First-principles data

tungsten aluminum boride MAB phase
functional: optPBE-vdW
volume of the unit cell (12 atoms): 141.8 Å³
volume per atom: 11.82 Å³